DFT results

| Formula | Symmetry | Functional | Phonon contribution to the entropy (T = 50 K) [J/(mol K)] | Phonon contribution to the entropy (T = 100 K) [J/(mol K)] | Phonon contribution to the entropy (T = 200 K) [J/(mol K)] | Phonon contribution to the entropy (T = 298 K) [J/(mol K)] | Phonon contribution to the entropy (T = 600 K) [J/(mol K)] | Phonon contribution to the entropy (T = 1000 K) [J/(mol K)] | observed |
|---|---|---|---|---|---|---|---|---|---|
| InS | R3m | r2SCAN+rVV10 | 16.2 | 35.2 | 63.0 | 81.4 | 115.2 | 140.6 | InS (Pnnm): standard entropy 67 J/(mol K) (298.15 K) |
| CrVO4-type TiPO₄ | Cmcm | r2SCAN+U | 3.0 | 15.6 | 50.4 | 84.0 | 163.8 | 232.8 | - |
| Lu₃Au₃Sb₄ | I4̄3d | DFT-r2SCAN | 84 | 205 | 360 | 457 | 629 | 756 | - |
| CrB | Cmcm | DFT-r2SCAN | 0.2 | 3.0 | 13.6 | 25.0 | 52.6 | 76.4 | standard entropy 24.1 J/(mol K) (298 K) |